- GaAs containing 10^17.05 Be atoms/cm³, grown at 725 °C and anion richness 0 (0 = anion-poor, 1 = anion-rich): VASP (PBEsol with hybrid band edges) log10 of the holes per cm³ 17.03, log10 of the compensating charge per cm³ 12.23, supersaturation -0.797 eV
- WS2 with 20% MoS2, doped with 10^20.55 cm⁻³ Ta, grown at 1025 °C with anion share 0.7: VASP (PBEsol) log10 of the holes per cm³ 20.55, supersaturation -0.305 eV
- Ge:Ga (N_Ga = 10^18 cm⁻³, T_growth = 900 °C): VASP (PBEsol with hybrid band edges) log10 of the holes per cm³ 18.00, acceptor level 0.00817 eV, supersaturation -1.19 eV
- beryllium-doped GaAs containing 50 mol% GaP, with a dopant concentration of 10^18.95 cm⁻³, grown at 1000 °C and anion share 0.45: VASP (PBEsol) log10 of the holes per cm³ 18.95, acceptor level 0.0297 eV, log10 of the compensating charge per cm³ 14.36, supersaturation -0.822 eV
- GaSe, doped with 10^17.3 cm⁻³ Cd and 10^19.5 cm⁻³ Te, grown at 750 °C with anion share 0.85: VASP (PBEsol with hybrid band edges) log10 of the holes per cm³ 16.15, log10 of the compensating charge per cm³ 16.85, supersaturation -0.110 eV
- Si–18% Ge alloy with aluminum doping of 10^19.4 cm⁻³, grown at 850 °C and a hydrogen partial pressure of 10^−3.5 bar: VASP (PBEsol with hybrid band edges) log10 of the holes per cm³ 19.40, log10 of the solubility per cm³ 19.13, supersaturation 0.116 eV
- Ga-doped (10^20.3 cm⁻³) GeSi with x_Si = 40% and a growth temperature of 750 °C: VASP (PBEsol) log10 of the holes per cm³ 20.30, acceptor level 0.0192 eV, log10 of the compensating charge per cm³ 12.08, supersaturation -0.188 eV
- beryllium-doped GaAs with a dopant concentration of 10^19.7 cm⁻³, annealed at 400 °C after growth at 900 °C, an anion share of 0.7 and a hydrogen partial pressure of 10^−1 bar: HSE (33% exact exchange) defect energies in mass action log10 of the holes per cm³ 19.70, supersaturation -0.105 eV
- magnesium-doped GaP with a dopant concentration of 10^18.5 cm⁻³, annealed at 500 °C after growth at 1000 °C, an anion share of 0.2 and a hydrogen partial pressure of 10^−2 bar: VASP (PBEsol with hybrid band edges) log10 of the holes per cm³ 18.23, log10 of the solubility per cm³ 18.20, supersaturation 0.106 eV
- ZnTe containing 10^19.7 Li atoms/cm³, grown at 1000 °C and anion richness 0.9 (0 = anion-poor, 1 = anion-rich): our DFT code (r2SCAN) log10 of the holes per cm³ 19.74, acceptor level 0.0447 eV, log10 of the compensating charge per cm³ 16.9, log10 of the solubility per cm³ 20.71, supersaturation -0.405 eV
- SnS containing 10^18.5 Tl atoms/cm³, grown at 360 °C and anion richness 1 (0 = anion-poor, 1 = anion-rich): VASP (PBEsol with hybrid band edges) log10 of the holes per cm³ 18.77, supersaturation -0.421 eV
- WS2, doped with 10^19.47 cm⁻³ Ta, grown at 650 °C with anion share 0.6: VASP (PBEsol) log10 of the holes per cm³ 18.95, acceptor level 0.110 eV, log10 of the solubility per cm³ 20.71, supersaturation -0.644 eV
- C-doped WS₂ (10^17 cm⁻³) grown at 900 °C with an anion share of 1: VASP (PBEsol) log10 of the holes per cm³ 10.49, supersaturation 1.07 eV
- germanium containing 10^19.92 B atoms/cm³ and 10^20 Sn atoms/cm³ as grown in a 10^−6 bar hydrogen ambient at 900 °C: VASP (PBEsol) log10 of the holes per cm³ 19.92, acceptor level 0.00685 eV, supersaturation 0.0733 eV